When hole-type charge carriers in AgAsCa [No. 189] is calculated with HSE06 with spin–orbit coupling, the highest power factor normalised by the relaxation time at room temperature is 3.7 ×10¹⁰ W/(m K² s), the highest power factor normalised by the relaxation time at 600 K is 6.6 ×10¹⁰ W/(m K² s) and the highest power factor normalised by the relaxation time at 900 K is 10 ×10¹⁰ W/(m K² s).
We ran r²SCAN with spin–orbit coupling on hole-type charge carriers in AsInS₄ [No. 82] and found that its highest power factor normalised by the relaxation time at room temperature is 20 ×10¹⁰ W/(m K² s), its highest power factor normalised by the relaxation time at 600 K is 37 ×10¹⁰ W/(m K² s) and its highest power factor normalised by the relaxation time at 900 K is 43 ×10¹⁰ W/(m K² s).
When hole-type charge carriers in CaCl₂·6H₂O [No. 150] is calculated with HSE06 with spin–orbit coupling, the highest power factor normalised by the relaxation time at room temperature is 18 ×10¹⁰ W/(m K² s), the highest power factor normalised by the relaxation time at 600 K is 29 ×10¹⁰ W/(m K² s) and the highest power factor normalised by the relaxation time at 900 K is 32 ×10¹⁰ W/(m K² s).
We ran r²SCAN with spin–orbit coupling on hole-type charge carriers in lithium lanthanum tetraphosphate [No. 15] (remark: The holes are so heavy that they may hop rather than move in bands, which the calculation assumes) and found that its highest power factor normalised by the relaxation time at room temperature is 3.5 ×10¹⁰ W/(m K² s), its highest power factor normalised by the relaxation time at 600 K is 3.8 ×10¹⁰ W/(m K² s) and its highest power factor normalised by the relaxation time at 900 K is 3.7 ×10¹⁰ W/(m K² s).
We ran HSE06 with spin–orbit coupling on hole-type charge carriers in Ga₃Ru [No. 136] and found that its (PF/τ)_max (600 K, abs(S) ≥ 100 μV/K) is 25 ×10¹⁰ W/(m K² s).
When holes in Li3SbO4 [P2/c] is calculated with HSE06 with spin–orbit coupling, the highest power factor normalised by the relaxation time at room temperature is 24 ×10¹⁰ W/(m K² s), the highest power factor normalised by the relaxation time at 600 K is 43 ×10¹⁰ W/(m K² s) and the highest power factor normalised by the relaxation time at 900 K is 47 ×10¹⁰ W/(m K² s).
We ran HSE06 with spin–orbit coupling on conduction electrons in monoclinic cobalt diantimonide [No. 14] and found that its highest power factor normalised by the relaxation time at room temperature is 13 ×10¹⁰ W/(m K² s), its highest power factor normalised by the relaxation time at 600 K is 30 ×10¹⁰ W/(m K² s) and its highest power factor normalised by the relaxation time at 900 K is 39 ×10¹⁰ W/(m K² s).
When electrons in Bi3CuS5 [C2/m] is calculated with r²SCAN with spin–orbit coupling (remark: The undoped crystal's own electrons and holes change the coefficient by 10 μV/K or more up to 10¹⁹ per cm³ at 300 K, up to 10²⁰ at 600 K and up to 10²⁰ at 900 K, and the second set's often at heavier doping and lower temperature too. Those values hang on the gap, and on giving electrons and holes the same relaxation time. r2SCAN usually makes a gap too narrow. HSE06 gives these bands a gap of 0.38 eV), the highest power factor normalised by the relaxation time at room temperature is 3.7 ×10¹⁰ W/(m K² s), the highest power factor normalised by the relaxation time at 600 K is 6.9 ×10¹⁰ W/(m K² s) and the highest power factor normalised by the relaxation time at 900 K is 10 ×10¹⁰ W/(m K² s).
We ran HSE06 with spin–orbit coupling on hole-type charge carriers in BaCa₆O₁₇V₄ [No. 166] (remark: The holes are so heavy that they may hop rather than move in bands, which the calculation assumes) and found that its highest power factor normalised by the relaxation time at room temperature is 0.99 ×10¹⁰ W/(m K² s), its highest power factor normalised by the relaxation time at 600 K is 0.56 ×10¹⁰ W/(m K² s) and its highest power factor normalised by the relaxation time at 900 K is 0.41 ×10¹⁰ W/(m K² s).
When conduction electrons in BaMgO₆SrW [No. 216] is calculated with HSE06 with spin–orbit coupling, the highest power factor normalised by the relaxation time at room temperature is 24 ×10¹⁰ W/(m K² s), the highest power factor normalised by the relaxation time at 600 K is 52 ×10¹⁰ W/(m K² s) and the highest power factor normalised by the relaxation time at 900 K is 63 ×10¹⁰ W/(m K² s).
When hole-type charge carriers in BaO₄Sn₃ [No. 190] is calculated with r²SCAN with spin–orbit coupling, the highest power factor normalised by the relaxation time at room temperature is 8.5 ×10¹⁰ W/(m K² s), the highest power factor normalised by the relaxation time at 600 K is 20 ×10¹⁰ W/(m K² s) and the highest power factor normalised by the relaxation time at 900 K is 27 ×10¹⁰ W/(m K² s).
We ran r²SCAN with spin–orbit coupling on holes in CuZn2InSe4 [I-42m] (remark: The undoped crystal's own electrons and holes change the coefficient by 10 μV/K or more up to 10¹⁸ per cm³ at 600 K and up to 10¹⁹ at 900 K, and the second set's often at heavier doping and lower temperature too. Those values, of which some even have their sign reversed, hang on the gap, and on giving electrons and holes the same relaxation time. r2SCAN usually makes a gap too narrow. HSE06 gives these bands a gap of 1.37 eV) and found that its highest power factor normalised by the relaxation time at room temperature is 15 ×10¹⁰ W/(m K² s), its highest power factor normalised by the relaxation time at 600 K is 42 ×10¹⁰ W/(m K² s) and its highest power factor normalised by the relaxation time at 900 K is 60 ×10¹⁰ W/(m K² s).